DFT results

OsScH<sub>5</sub> (#63) / r2SCAN / electron m* (∥ c): 0.47 mₑ / m<sub>e</sub>* along b: 1.4 mₑ / m<sub>e</sub>* along a: 2.6 mₑ
Bi<sub>2</sub>Ca<sub>4</sub>Te (#122) / r2SCAN+rVV10 / ab-plane effective electron mass: 1.5 mₑ / electron m* (∥ c): 1.4 mₑ
RuPbF<sub>6</sub> (#2) / r2SCAN / electron effective mass along a direction 18° from [001]: 6.8 mₑ / m<sub>e</sub>* at 25° from b: 10 mₑ / electron effective mass m* along a direction tilted 8° from the reciprocal axis a*: 15 mₑ
NpAc<sub>2</sub>Tl<sub>3</sub>S<sub>6</sub> (#12) / r2SCAN+rVV10 / electron effective mass in a direction tilted 6 degrees from the a axis: 0.77 mₑ / m<sub>e</sub>* along b: 0.90 mₑ / electron effective mass at 6° from the normal to the ab plane: 2.2 mₑ
RbCs<sub>2</sub>As (#194) / r2SCAN+rVV10 / ab-plane effective electron mass: 0.22 mₑ / electron m* (∥ c): 0.20 mₑ
GaMnMgO<sub>4</sub> (#91) / r2SCAN+U / ab-plane effective electron mass: 2.1 mₑ / electron m* (∥ c): 26 mₑ
Bi7Fe3Ti3O21 (Cm) / r2SCAN+U / m<sub>e</sub>* along b: 3.3 mₑ / m<sub>e</sub>* along a: 4.2 mₑ
Tl<sub>3</sub>ScB<sub>2</sub>O<sub>6</sub> (#164) / r2SCAN / ab-plane effective electron mass: 0.76 mₑ / electron m* (∥ c): 0.62 mₑ
Bi<sub>4</sub>Sr<sub>8</sub>H<sub>2</sub>O (#139) / r2SCAN+rVV10 / ab-plane effective electron mass: 0.62 mₑ / electron m* (∥ c): 1.1 mₑ
Ca2B2O5 (P21/c) / r2SCAN / electron effective mass at 25° from [101]: 0.44 mₑ / conduction-band effective mass along the [10−1] axis: 0.56 mₑ / m<sub>e</sub>* along b: 0.65 mₑ
C<sub>2</sub>H<sub>2</sub>O<sub>4</sub>·2H<sub>2</sub>O (#14) / r2SCAN+rVV10 / m<sub>e</sub>* along b: 2.1 mₑ / m<sub>e</sub>* along a: 3.7 mₑ
CrZnF<sub>6</sub> (#148) / r2SCAN+U / ab-plane effective electron mass: 15 mₑ / electron m* (∥ c): 15 mₑ
C2H8Cl2MnN4O2 (Iba2) / r2SCAN+rVV10 / m<sub>e</sub>* along a: 12 mₑ
AuLiF<sub>5</sub> (#2) / r2SCAN / electron effective mass at 13° from [1−1−1]: 15 mₑ / electron effective mass at 6° from [101]: 25 mₑ
U<sub>2</sub>PaK<sub>3</sub>O<sub>9</sub> (#164) / r2SCAN / ab-plane effective electron mass: 5.7 mₑ / electron m* (∥ c): 7.0 mₑ
NiLaF<sub>5</sub> (#15) / r2SCAN+U / m<sub>e</sub>* along b: 10 mₑ